Calculated properties

Formula & Method & Result \\
\hline
hexagonal Ni2In & PBEsol+DMFT & γel 5.691 mJ/(mol K²) \\
cryolite-type Na3ScCl6 & r2SCAN & isochoric heat capacity CV at T = 50 K 87 J/(mol K); isochoric heat capacity CV at T = 100 K 168 J/(mol K); isochoric heat capacity CV at T = 200 K 222 J/(mol K); isochoric heat capacity CV at T = 298 K 236 J/(mol K); isochoric heat capacity CV at T = 600 K 246 J/(mol K); isochoric heat capacity CV at T = 1000 K 248 J/(mol K) \\